Simulation summary

| Crystal | Symmetry | Case | Method | Remark | Result |
|---|---|---|---|---|---|
| tetragonal molybdenum digermanide | - | - | GGA-PBEsol | - | B_0 181 GPa |
| alpha-silver antimony sulfide | C2/c | Sb self-interstitial | HSE | further charges may be stable | (+/−) level relative to the valence band maximum 0.99 eV; (+/−) level's depth below the conduction band minimum 1.13 eV |
| LaScO3(001)/MgB7(010) heterojunction | - | - | r2SCAN+rVV10 with HSE06 band edges | - | band offset VBM(film) − VBM(substrate) -2.32 eV; band offset CBM(film) − CBM(substrate) 1.37 eV |
| La3Cd2Sb3O14 | R-3m | - | r²SCAN | - | effective mass of conduction electrons within the a–b plane 0.37 m₀; conduction-band effective mass along c 0.45 m₀ |
| ordered Rb0.5K0.5VBr4 | R-3 | - | HSE | - | calculated smallest direct gap 3.23 eV |
| Hg3S2Se | Cc | - | r2SCAN+D3(BJ)-ATM | - | volume per atom 27 A^3/atom |
| SrGaAlS4 | P4/nbm | - | PET-OMAD-S (machine-learned potential) | - | minimum optical phonon frequency ω_min at the Γ point (imaginary modes negative) 57.72 cm-1 |
| Ta5Ga2Si | I4/mcm | - | r²SCAN | - | Ta 5d PDOS at E_F (states/eV/Ta atom) 0.52; Ga 4s PDOS at E_F (states/eV/Ga atom) 0.013; Ga 4p PDOS at E_F (states/eV/Ga atom) 0.15; Si 3p PDOS at E_F (states/eV/Si atom) 0.081 |
| Ni7Pd | Fm-3m | - | r²SCAN | - | enthalpy of formation 0.0 eV per atom |
| SrMg3SiN4 | I41/a | - | r²SCAN | - | EFG V_zz (Sr) 9.53 ×10²¹ V/m²; asymmetry parameter η of the Sr EFG tensor 0.73; magnitude of the Sr quadrupole coupling constant 70.3 MHz; highest-frequency Sr NQR line 11.2 MHz; EFG V_zz (Si) 1.52 ×10²¹ V/m²; asymmetry parameter η of the Si EFG tensor 0.55 |
| Nb3MoRu | Cmcm | - | r²SCAN | - | lightness in the CIE L*a*b* color space 84; CIELAB a* -1; b* 0.00; chroma C* 1 |
| Ba4ZnNb3O12 | Im-3m | - | r²SCAN | - | ε_2^inter(0.5 eV) 0.14; ε_2^inter(0.75 eV) 0.00; ε_2^inter(1 eV) 0.06; ε_2^inter(1.25 eV) 1.1; ε_2^inter(1.5 eV) 1.1; ε_2^inter(2 eV) 0.08 |